First-principles data

Compound; Space group; Method; Result
Ni4TeO8; C2/m; r2SCAN; net moment 2.00 μB/formula unit
Sr2Pa2O7; Fd-3m; SCAN; net magnetic moment 0.00 μB/formula unit